Computed values

| Crystal | Symmetry | Functional | Result |
|---|---|---|---|
| CrSe6U2 | P21/c, No. 14 | r2SCAN | conventional cell volume 423.9 Å³; number of atoms in the cell 18; volume per atom 23.55 Å³ |
| As6BGa5 | P3m1, No. 156 | PET-OMat-S (machine-learned potential) | cell volume 265.5 Å³; number of atoms in the cell 12 |
| KSn2 | Fd-3m | TPSS | unit cell volume (Z = 8) 766.9 Å³ |
| Hg2MgSe5Sn2 | R3m, No. 160 | PET-OMat-S (machine-learned potential) | cell volume V (hexagonal axes) 755.7 Å³; number of formula units Z 3 |
| Sr2ZrRuO6 | P4/mmm | PBEsol | volume of the unit cell 130.6 Å³; number of formula units Z 1 |
| Ba3O9Ti2Y | P-3m1, No. 164 | r2SCAN | volume of the conventional unit cell (Z = 1) 212.4 Å³; volume per atom 14.16 Å³ |
| GeSSnTe | R3m, No. 160 | CHGNet 0.3.0 (machine-learned potential) | volume of the unit cell (hexagonal axes) 318.4 Å³; number of formula units Z 3 |
| theta-Al2O3 | C2/m, No. 12 | MACE-MPA-0 (machine-learned potential) | volume of the unit cell 193.1 Å³; number of atoms in the cell 20 |
| Pd5PtSn2 | I4/mmm, No. 139 | r2SCAN | unit cell volume 257.0 Å³; number of atoms in the cell 16 |
| Fe3GeZr2 | P63/mmc, No. 194 | CHGNet 0.3.0 (machine-learned potential) | unit-cell volume (12 atoms) 178.6 Å³; volume per atom 14.89 Å³ |
| PPt5Zn | P4/mmm, No. 123 | r2SCAN | volume of the conventional unit cell 104.9 Å³; number of atoms in the cell 7; volume per atom 14.99 Å³ |
| AgAsGe2P2 | Cc, No. 9 | PBEsol | conventional cell volume (24 atoms) 519.7 Å³; volume per atom 21.65 Å³ |
| Al3InN4 | Amm2, No. 38 | PBEsol | cell volume 186.3 Å³; number of formula units Z 2; volume per atom 11.65 Å³ |
| Ba2Ag3Sb5 | C2/c | r2SCAN+rVV10 | cell volume V (40 atoms) 1148 Å³; volume per atom 28.71 Å³ |
| MoN2Ti | P3m1, No. 156 | PBE | volume of the unit cell (8 atoms) 79.62 Å³ |
| Fe2In3S8Sc | R-3m, No. 166 | SevenNet-l3i5 (machine-learned potential) | volume of the unit cell (hexagonal axes, 42 atoms) 899.9 Å³ |
| AlPSeZn | Pmc21, No. 26 | r2SCAN | cell volume 351.2 Å³; number of atoms in the cell 16 |
| body-centered cubic Ni | - | LDA | cell volume V 20.19 Å³; number of atoms in the cell 2 |
| rock-salt GaN | Fm-3m, No. 225 | PBE | volume of the unit cell (Z = 4) 78.04 Å³; volume per atom 9.755 Å³ |
| Sc2Si4O11 | C2/c | r2SCAN | unit cell volume (136 atoms) 1554 Å³; volume per atom 11.43 Å³ |
| BeH4Li2 | I-4, No. 82 | r2SCAN+rVV10 | volume of the unit cell 128.8 Å³; number of formula units Z 2 |
| GeNiPtSi | Pm, No. 6 | SevenNet-l3i5 (machine-learned potential) | unit-cell volume (Z = 2) 115.8 Å³ |
| ordered Zr0.5Ti0.5Ir2Cu | P4/mmm, No. 123 | PBEsol | cell volume V (16 atoms) 226.6 Å³ |
| ordered W0.2Mo0.8 | C2/m, No. 12 | EAM (force field) | unit cell volume (10 atoms) 157.2 Å³ |
| Bi2S3Sb2Se3 | Cm, No. 8 | SevenNet-l3i5+D3(BJ) (machine-learned potential) | volume of the conventional unit cell 507.9 Å³; number of formula units Z 2; volume per atom 25.39 Å³ |
| NbSiTa2 | I-4, No. 82 | PBE | volume of the unit cell (32 atoms) 546.2 Å³; volume per atom 17.07 Å³ |
| CsO3Ru | P63/mmc, No. 194 | HSE06 | conventional cell volume 186.6 Å³; number of formula units Z 2 |
| GeO8Si2Ti | Immm, No. 71 | r2SCAN+D3(BJ) | unit cell volume (24 atoms) 210.1 Å³ |
| Co2Al5 | P63/mmc | optB88-vdW | volume of the conventional unit cell 385.8 Å³; number of atoms in the cell 28 |
| Rh4RuTi5 | P4/mmm, No. 123 | r2SCAN | cell volume (Z = 1) 146.7 Å³; volume per atom 14.67 Å³ |
| Co2Fe15Y2 | R-3m, No. 166 | r2SCAN | volume of the unit cell (hexagonal axes, Z = 3) 779.8 Å³; volume per atom 13.68 Å³ |
| C11H18EuI2N4O3 | P-1 | r2SCAN+rVV10 | volume of the unit cell 883.7 Å³; number of atoms in the cell 78 |